With HSE06+BSE, we obtain for CS2 (space group R-3c) an E_B of the lowest-lying direct exciton of 3.058 eV.

With HSE06+BSE, we obtain for AgLaF4 (space group P4/mmm) (remark: doubtful) an E_B of the lowest-lying direct exciton of 2.104 eV.

Calculations on CSe2 (space group P42/mnm) with HSE06+BSE yield an E_B of the lowest-lying direct exciton of 2.230 eV and an excitation energy of the lowest-lying bright excitonic state of 2.618 eV.

With HSE06+BSE, we obtain for ZnMg5O6 (space group P-3m1) (at 5 GPa) an E_B of the lowest-lying direct exciton of 0.641 eV and an index of refraction at 589 nm (excitons included) of 1.844.

Calculations on M'-type TaLuO4 (-1.2% biaxial strain in the (100) plane) with HSE06+BSE (remark: doubtful) yield an E_B of the lowest-lying direct exciton of 1.030 eV, an excitation energy of the lowest-lying bright excitonic state of 5.168 eV and an index of refraction at 589 nm (excitons included) of 2.207.

Calculations on SrO2 (space group Cmcm) (on the lattice of CaO2) with HSE06+BSE yield an E_B of the lowest-lying direct exciton of 2.589 eV.

With HSE06+BSE, we obtain for O2ClF (space group Cc) an E_B of the lowest-lying direct exciton of 4.094 eV and an excitation energy of the lowest-lying bright excitonic state of 1.909 eV.

In the lab, SiO2 (amorphous) shows a refractive index of 1.46 (infrared). In the lab, SiO2 (α-quartz, P3121) shows an exciton binding energy of 0.6 eV (single crystal, approximate, absorption edge minus first exciton peak). Calculations on SiO2 (space group P6_322) with HSE06+BSE yield an E_B of the lowest-lying direct exciton of 1.335 eV and an index of refraction at 589 nm (excitons included) of 1.506.

Calculations on TiHfMgO5 (space group Cmc2_1) with HSE06+BSE yield an E_B of the lowest-lying direct exciton of 1.069 eV, an excitation energy of the lowest-lying bright excitonic state of 3.957 eV and an index of refraction at 589 nm (excitons included) of 2.123.

Experimentally, unstrained TeO2 (P41212) has a refractive index of 2.35. Calculations on TeO2 (space group C2) (-1.5% biaxial strain in the (100) plane) with HSE06+BSE yield an E_B of the lowest-lying direct exciton of 0.436 eV, an excitation energy of the lowest-lying bright excitonic state of 3.961 eV and an index of refraction at 589 nm (excitons included) of 2.402.

With G0W0+BSE, we obtain for TiP2O6F2 (space group P-3m1) an E_B of the lowest-lying direct exciton of 1.338 eV, an excitation energy of the lowest-lying bright excitonic state of 4.201 eV and an index of refraction at 589 nm (excitons included) of 1.770.

With HSE06+BSE, we obtain for BSeF (space group R3m) an E_B of the lowest-lying direct exciton of 0.660 eV, an excitation energy of the lowest-lying bright excitonic state of 4.417 eV and an index of refraction at 589 nm (excitons included) of 2.418.